Computed values

Y8C3S (R-3m) / r2SCAN+rVV10 / spontaneous magnetization: 0.087 T / spin polarization at EF: -4 %
strontium chromium oxide Sr2Cr3O8 (#2) / r2SCAN+U / spontaneous magnetization: 0.42 T
intermetallic PuRu2 (#227) / r2SCAN / spontaneous magnetization: 0.74 T / spin polarization at EF: 67 %
copper plutonium chloride Cu2PuCl8 (#2) / r2SCAN+U+rVV10 / spontaneous magnetization: 0.086 T
Ba5Mg4In4 (I4/m) / r2SCAN / spontaneous magnetization: 0.016 T / spin polarization at EF: -31 %